First-principles data

Formula & Space group & Functional & Result \\
\hline
(C6H10N2)(ClO4)2 & P-1 & HSE06 & calculated minimum direct band gap 5.72 eV; calculated SOC-corrected band gap 5.72 eV \\
B1 Hf2 N1 & Cmcm & r2SCAN & bulk modulus 231 GPa \\